Calculated properties

At the DFT-r2SCAN level, In4RhNiSc2 (Amm2, #38) shows a principal EFG component V$_{zz}$ at the Ni site of -1.75 ×10²¹ V/m², an asymmetry parameter of the electric field gradient at Ni of 0.68, an absolute value of the nuclear quadrupole coupling constant of nickel of 6.86 MHz, a highest zero-field quadrupole resonance frequency of the Ni nuclei of 3.69 MHz, a principal EFG component V$_{zz}$ at the Rh site of -2.04 ×10²¹ V/m² and an asymmetry parameter of the electric field gradient at Rh of 0.86.
At the DFT-r2SCAN level, intermetallic LaY$_2$In$_2$ (P$\bar{1}$, no. 2) shows a nearest-neighbour In–In distance of 3.12 Å, a nearest-neighbour bond length d(Y–In) of 3.17 Å and a nearest-neighbour bond length d(La–In) of 3.27 Å.